DFT results

Task: estimate the r2SCAN+D3(BJ)-ATM result for lithium hafnate [C2/m, No. 12].
Answer: formation energy -3.01 eV per atom
In experiments on Li2HfO3 (monoclinic, C2/c), the formation enthalpy is -1774 kJ/mol (298 K).

Q: What does revPBE give for CsTa3O6(SeO3)2 [P-3m1]?
A: The formation energy is -2.01 eV per atom.

Task: estimate the r2SCAN+U result for La4310 [Cmce, No. 64].
Answer: formation energy -2.72 eV per atom

Q: What does r2SCAN give for BaSnSb2S6 [R-3]?
A: The formation energy is -0.81 eV per atom.

Task: estimate the r2SCAN result for tetragonal barium peroxide.
Answer: formation energy -2.09 eV per atom
When BaO2 (I4/mmm) is measured, the formation enthalpy is -630 kJ/mol (tetragonal, 298 K).

Q: What does r2SCAN give for LaMg<sub>2</sub>Zn<sub>4</sub> [I4/mmm, No. 139]?
A: The formation energy is -0.25 eV per atom.

Task: estimate the r2SCAN result for GdFeB4 [Pbam].
Answer: formation energy -0.54 eV per atom